DFT results

Q: What does G0W0 with the Bethe-Salpeter equation (from r2SCAN) give for KPH2 (P21/m)?
A: The calculated G0W0+BSE optical gap is 3.45 eV, the lowest G₀W₀-BSE excitation energy at Q = 0 is 3.45 eV and the calculated electron–hole binding energy counted in the optical gap E_opt is 0.98 eV.

Task: estimate the G0W0 with the Bethe-Salpeter equation (from r2SCAN) result for K2In2Al3F13 (P-1) (remark: estimated for the indirect exciton, with the direct one at 3.42 eV).
Answer: calculated G0W0+BSE optical gap 3.32 eV

Task: estimate the G0W0 with the Bethe-Salpeter equation (from r2SCAN) result for wurtzite LiF (P63mc).
Answer: calculated G0W0+BSE optical gap 11.08 eV, lowest G₀W₀-BSE excitation energy at Q = 0 11.08 eV and calculated electron–hole binding energy counted in the optical gap E_opt 2.11 eV
Measurements on LiF (Fm-3m) find a band gap of 14.2 eV (bulk).

Q: What does G0W0 with the Bethe-Salpeter equation (from r2SCAN) give for BaMgS2 (Cmcm) (remark: estimated for the indirect exciton, with the direct one at 3.94 eV)?
A: The calculated G0W0+BSE optical gap is 3.79 eV.

Q: What does G0W0 with the Bethe-Salpeter equation (from r2SCAN) give for RuCd2H6 (R-3) (remark: estimated for the indirect exciton, with the direct one at 3.65 eV)?
A: The calculated G0W0+BSE optical gap is 3.46 eV.

Task: estimate the G0W0 with the Wannier-Mott model (from r2SCAN) result for KZnP (P63/mmc) (remark: with the Wannier-Mott model standing in for that equation).
Answer: calculated G0W0+BSE optical gap 1.85 eV

Task: estimate the G0W0 with the Bethe-Salpeter equation (from r2SCAN) result for Li2TiO3 (Imm2) (remark: estimated for the indirect exciton, with the direct one at 4.18 eV).
Answer: calculated G0W0+BSE optical gap 4.04 eV

Q: What does G0W0 with the Wannier-Mott model (from r2SCAN) give for HgInAlS4 (I-4) (remark: with the binding by the Wannier-Mott model)?
A: The calculated G0W0+BSE optical gap is 2.89 eV.

Q: What does G0W0 with the Bethe-Salpeter equation (from r2SCAN) give for AlAsO3 (Pnma) (remark: estimated for the indirect exciton, with the direct one at 5.14 eV)?
A: The calculated G0W0+BSE optical gap is 5.05 eV.

Q: What does G0W0 with the Bethe-Salpeter equation (from r2SCAN) give for SrGa2S4 (Cccm) (remark: estimated for the indirect exciton, with the direct one at 4.35 eV)?
A: The calculated G0W0+BSE optical gap is 4.26 eV.
When SrGa2S4 (orthorhombic, Fddd) is measured, the band gap is 4.4 eV.

Task: estimate the G0W0 with the Bethe-Salpeter equation (from r2SCAN) result for BeSiO3 (Ibca).
Answer: calculated G0W0+BSE optical gap 8.47 eV, lowest G₀W₀-BSE excitation energy at Q = 0 8.47 eV and calculated electron–hole binding energy counted in the optical gap E_opt 0.95 eV

Q: What does G0W0 with the Bethe-Salpeter equation (from r2SCAN) give for MgP2H4 (I-4m2) (remark: estimated for the indirect exciton, with the direct one at 4.34 eV)?
A: The calculated G0W0+BSE optical gap is 4.18 eV.